Simulation summary

* FeCaPoO₆ in P3̄1c, #163: r2SCAN+U average electron effective mass 3.30 m₀
* Pd₂BaS₄ in P2₁/m, #11: r²SCAN average electron effective mass 0.84 m₀
* Sn₂Fe₂NbTaLi₂ in P4̄m2, #115, (1,1) superlattice: r²SCAN average electron effective mass 0.44 m₀
* ZnCd₆S₂Se₅ in R3m, #160: LDA average electron effective mass 0.06 m₀
* SnAg₂SrSe₄ in I222, #23: r2SCAN+rVV10 average electron effective mass 0.27 m₀
* BiSO in I4/mmm, #139: BEEF-vdW average electron effective mass 0.33 m₀
* V₄TiMnO₁₂ in C2, #5: r2SCAN+U average electron effective mass 2.80 m₀
* FeCaSrN₂ in C2/m, #12, -1.5% uniaxial strain parallel to [100]: PBEsol (remark: doubtful) average electron effective mass 3.57 m₀
* C₇H₇ClN₂O₃ in C2/c, #15: r2SCAN+rVV10 average electron effective mass 6.90 m₀
* Cr₃NiO₆ in R3, #146: r2SCAN+U average electron effective mass 5.80 m₀
* CsRb2KAu4 in R-3m: r²SCAN average electron effective mass 0.27 m₀
* Ca3Ti2O7 in I4/mmm: r²SCAN average electron effective mass 0.65 m₀
* Nb₂GaAlO₈ in Cm, #8: PBEsol (remark: doubtful) average electron effective mass 1.42 m₀
* ReLiO₂F₄ in P4̄2₁m, #113: r2SCAN+rVV10 average electron effective mass 17.00 m₀
* perovskite PuCrO₃: r2SCAN+U average electron effective mass 3.30 m₀
* Cs₂Br₅Cl₁₂ in C2/m, #12: r2SCAN+rVV10 average electron effective mass 7.70 m₀
* CaMgTe₂ in P4/mmm, #123: r²SCAN average electron effective mass 0.23 m₀
* LaKPo₂ in R3̄m, #166: r2SCAN+rVV10 average electron effective mass 0.57 m₀
* Ga₂In₂SSe₃ in Pm, #6, -3.6% isotropic strain within the (001) plane: HSE06+D3 average electron effective mass 0.28 m₀
* AlK₂CsAs₂ in Ibam, #72: r2SCAN+rVV10 average electron effective mass 0.23 m₀
* NpCsBr₆ in C2/c, #15: r2SCAN+rVV10 average electron effective mass 3.90 m₀
* AgP₂O₆ in Cmcm, #63: r²SCAN average electron effective mass 3.30 m₀
* LaGeNO₂ in Imma, #74: HSE06 average electron effective mass 0.56 m₀
* Ga₂In₂LuN₅ in Imm2, #44: r²SCAN average electron effective mass 0.14 m₀